{"compound": "Sn3Ge4Si5", "space_group": "Cm", "system": "neutral Ge vacancy (site 3 of 4), 24-atom cell", "method": "PBEsol", "D(E) averaged from about 0.4 eV below to about 0.4 eV above E_F [states/eV per atom]": 0.208}
{"compound": "DyCdGa", "space_group": "P-62m", "method": "r2SCAN", "interband imaginary permittivity ε″ at 3 eV": 17, "interband imaginary permittivity ε″ at 5 eV": 6.8}
{"compound": "K2CaV2O7", "space_group": "P-1", "system": "electrons", "method": "HSE06 + spin-orbit coupling", "remark": "The electrons are so heavy that they may hop rather than move in bands, which the calculation assumes", "maximum PF/τ at 300 K [×10¹⁰ W/(m K² s)]": 3.7, "maximum PF/τ at 600 K [×10¹⁰ W/(m K² s)]": 3.5, "maximum PF/τ at 900 K [×10¹⁰ W/(m K² s)]": 3.0}
{"compound": "HfZr2Pd4As4", "space_group": "Pm", "system": "p-type carriers", "method": "r²SCAN + spin-orbit coupling", "remark": "The undoped crystal's own electrons and holes change the coefficient by 10 μV/K or more up to 10²⁰ per cm³ at 300 K, up to 10²¹ at 600 K and up to 10²¹ at 900 K, and the second set's often at heavier doping and lower temperature too. Those values, of which some even have their sign reversed, hang on the overlap, and on giving electrons and holes the same relaxation time. r2SCAN can close a real gap. HSE06 gives these bands no gap", "S (300 K, doping 1e+18 cm⁻³) [uV/K]": -7, "S (300 K, doping 1e+19 cm⁻³) [uV/K]": -7, "S (300 K, doping 1e+20 cm⁻³) [uV/K]": -2, "S (300 K, doping 1e+21 cm⁻³) [uV/K]": 30}
{"compound": "Nb0.5W0.5S2", "space_group": "R3m", "system": "random alloy", "method": "r²SCAN+rVV10", "heat of formation [eV/atom]": -1.06}
{"compound": "NaHoGeO4", "space_group": "Pnma", "system": "600 K", "method": "r2SCAN", "phonon thermal conductivity [W/m·K]": 2.4, "lattice thermal conductivity without isotope scattering [W/m·K]": 2.4, "phonon thermal conductivity κ_ph in grains of size 100 nm [W/m·K]": 2.0, "lattice contribution to the thermal diffusivity [mm²/s]": 0.86, "volumetric specific heat at constant volume [MJ/(m³ K)]": 2.81, "heat-capacity-weighted mean anharmonic linewidth relative to frequency (%)": 4.7}
{"compound": "Sr3Ga3Ge2NbO14", "space_group": "P321", "method": "HSE06+BSE", "ground-state direct-exciton binding energy [eV]": 1.097, "energy of the lowest optically active exciton [eV]": 4.163, "refractive index n at 589 nm with electron-hole interaction": 1.956}
{"compound": "film of I4/mmm MoSi2 (101) on I-4 BPO4 (100)", "method": "r²SCAN+rVV10", "minimum distance across the interface d_min [Å]": 2.78, "interfacial dipole shift [eV]": 0.35}
{"compound": "MoSiB4", "space_group": "Immm", "method": "PET-OMat-S (machine-learned potential)", "lowest q = 0 optical phonon frequency ν_opt (minus sign if imaginary) [cm^-1]": -144.3}
{"compound": "Cs3GaAs2", "space_group": "P2_1/c", "method": "r²SCAN+rVV10 shifted to the HSE06 gap", "long-wavelength limit of the optical refractive index n_∞": 2.47, "electronic part of the relative permittivity (ε_el)": 6.13, "index of refraction at 589 nm": 3.01, "Δn(λ → ∞)": 0.450, "birefringence (λ = 589 nm)": 0.863, "threshold energy for direct absorption of 1 per micrometer [eV]": 1.67}
{"compound": "MgCu8In3", "space_group": "R3m", "method": "r2SCAN", "shear modulus G [GPa]": 49.4, "Young's modulus E [GPa]": 130, "transverse contraction ratio": 0.31, "ρ_calc [g cm⁻³]": 8.42, "bulk modulus −V(∂P/∂V) [GPa]": 117, "universal anisotropy factor A_U": 0.17}
{"compound": "MgPdGa", "space_group": "I4mm", "method": "PBEsol", "remark": "without LO-TO splitting", "highest phonon wavenumber at q = 0 (without LO–TO splitting) [cm^-1]": 295}
{"compound": "ordered Ta1.5Nb0.5TiC3", "space_group": "P3m1", "method": "r2SCAN", "lattice parameter along the a axis [Å]": 3.131, "c-axis length [Å]": 15.31}
{"compound": "Ti4N3", "space_group": "I4/mmm", "method": "SevenNet-0 (machine-learned potential)", "bulk modulus B [GPa]": 256}
{"compound": "URhAl", "space_group": "P-62m", "system": "Ir substituting for Rh (next to 6 Al and 3 U), 1 in 9", "method": "PBEsol", "lattice parameter along the a axis [Å]": 6.714, "c-axis length [Å]": 4.135, "⟨d_NN⟩ (dopant site, 9-fold coordination) [Å]": 2.692, "relative change in volume per atom [%]": 0.130}
{"compound": "Cs2CuInCl6", "space_group": "Fm-3m", "method": "MS2", "calculated band gap E_g [eV]": 0.00}